compound; space group; system; functional; Sommerfeld coefficient γ [mJ/(mol K²)]
tetragonal Gd2CuO4 (100); I4/mmm; 3.9 Å thick; PBEsol+DMFT; 2.961
tetragonal WRuAl2; I4/mmm; in the unit cell of WRuNi2; PBEsol+DMFT; 5.856
monoclinic Sc2Ti4C3; C2/m; -; PBEsol+DMFT; 17.577
orthorhombic ordered Zr1.75Ti0.25Si; Amm2; -; PBEsol+DMFT; 3.318
Mo7Co; Im-3m; -; PBEsol+DMFT; 38.648
hexagonal Co4Cu3Pd; P-6m2; -; PBEsol+DMFT; 176.08
Ni3GaTe2; -; sheet, two layers, turned 180°, Te over Te; PBEsol+DMFT; 10.110
tetragonal Pt2Ni (001); I4/mmm; 11.0 Å thick; PBEsol+DMFT; 19.413
Pt4Pd4Zn; I4/mmm; (110) surface, 5.8 Å film; PBEsol+DMFT; 21.285
hexagonal Ba2PtNiSb2; P-6m2; -; PBEsol+DMFT; 39.420
orthorhombic RhGeO4; Cmmm; +2% strain along [010], no Poisson relaxation; PBEsol+DMFT; 14.484
cubic RhPtAgAl; F-43m; pressure: 15 GPa; PBEsol+DMFT; 4.904
orthorhombic TiTaMo4; Cmmm; -; PBEsol+DMFT; 8.424
rhombohedral PdAu6; R-3m; -; PBEsol+DMFT; 4.858
tetragonal Ta12FeOs3; I4/mmm; -; PBEsol+DMFT; 25.28
Ni7Cu2; P-62m; -; PBEsol+DMFT; 171.45